First-principles data

Crystal, Space group, Functional, Result
In4NP2As, Pmm2, vdW-DF2, unit-cell volume (8 atoms) 213.0 Å³
La18Mn8AgSb36, #5, DFT-r2SCAN, cell volume 3722 Å³; number of atoms in the cell 126
MoVS2Se2, #187, rVV10, unit cell volume (Z = 1) 117.3 Å³
CaAl2, #139, DFT (LDA), unit cell volume (6 atoms) 125.2 Å³; volume per atom 20.87 Å³
Hf3TaN, #31, DFT-r2SCAN, unit cell volume 175.7 Å³; number of atoms in the cell 10; volume per atom 17.57 Å³
Cd8SSe7, #156, PET-OMAD-S (machine-learned potential), cell volume V 443.4 Å³; number of atoms in the cell 16
CsHfVO5, #33, DFT-r2SCAN, unit cell volume 1119 Å³; number of formula units Z 8; volume per atom 17.49 Å³
SnGe3Si2N8, #6, MACE-MPA-0 (machine-learned potential), unit cell volume 177.1 Å³; number of formula units Z 1
ScTe2S, #63, r2SCAN+D4, unit cell volume (16 atoms) 405.9 Å³; volume per atom 25.37 Å³
wurtzite BeO, #186, DFT-HSE06, unit-cell volume 27.30 Å³; number of atoms in the cell 4; volume per atom 6.824 Å³
L21 Pd2MnIn, -, DFT-r2SCAN, conventional cell volume 259.8 Å³; number of formula units Z 4
rock-salt ZrN, Fm-3m, PET-OMAD-S (machine-learned potential), cell volume 94.23 Å³; number of formula units Z 4; volume per atom 11.78 Å³